Calculated properties

Calculations on MgTiPd4 [Cmmm] with LDA yield a ΔH_f of -0.56 eV/atom.
Calculations on BaCaSr2Au8 [C2/m] with HSE yield a ΔH_f of -0.68 eV/atom.
Calculations on NOBr [P2_1/c] with rev-vdW-DF2 yield a ΔH_f of 0.01 eV/atom.
Calculations on Y2IrSi2 [C2/m] with vdW-DF-cx (remark: doubtful: it includes the strain energy of another functional's geometry) yield a ΔH_f of -1.04 eV/atom.
With r²SCAN, we obtain for MgAu3Ga [Pmmn] a ΔH_f of -0.32 eV/atom.
With MACE-MPA-0 (machine-learned potential), we obtain for In4AsP2Te [Cmmm] a ΔH_f of -0.05 eV/atom.
With RPA@r2SCAN, we obtain for Sc2NbVO8 [Amm2] a ΔH_f of -3.07 eV/atom.
With GGA-PBEsol, we obtain for Hf2TiNbN4 [P2/m] a ΔH_f of -1.71 eV/atom.
With r²SCAN, we obtain for LaRh2Si2N [I4/mmm] a ΔH_f of -1.26 eV/atom.
With r²SCAN, we obtain for Sr2Cu2O5 [Pbam] a ΔH_f of -1.76 eV/atom.
Calculations on HfNb4CN4 [R3m] with r²SCAN yield a ΔH_f of -1.26 eV/atom.
With r²SCAN, we obtain for CaPbV2O8 [C2] a ΔH_f of -2.30 eV/atom.
With r²SCAN, we obtain for Ta5W [Cmmm] a ΔH_f of -0.03 eV/atom.
Calculations on Sc2ZrC4 [P4/mmm] with r²SCAN yield a ΔH_f of -0.63 eV/atom.
With r²SCAN, we obtain for ScPdCuAu [I-4m2] a ΔH_f of -0.62 eV/atom.
Calculations on HfZr4N6 [C2/m] with r²SCAN yield a ΔH_f of -1.85 eV/atom.
Calculations on LaCeBeN3 [P2_1/m] with r²SCAN yield a ΔH_f of -1.45 eV/atom.
With rVV10, we obtain for cubic perovskite KMnF3 a ΔH_f of -2.70 eV/atom.
With optB86b-vdW, we obtain for InPO2 [R-3m] a ΔH_f of -1.06 eV/atom.
Calculations on HgTc2O8 [P-3m1] with r2SCAN+rVV10 yield a ΔH_f of -1.27 eV/atom.
With r2SCAN+rVV10, we obtain for Fr6Te2Se [Immm] a ΔH_f of -1.17 eV/atom.
With PET-OMat-S (machine-learned potential), we obtain for Ir2PtCuAl2 [C2] a ΔH_f of -0.49 eV/atom.
Calculations on HgCrSbCl6 [P312] with r2SCAN+U+rVV10 yield a ΔH_f of -0.95 eV/atom.
Calculations on La2V2N3 [C2/m] with r²SCAN yield a ΔH_f of -1.27 eV/atom.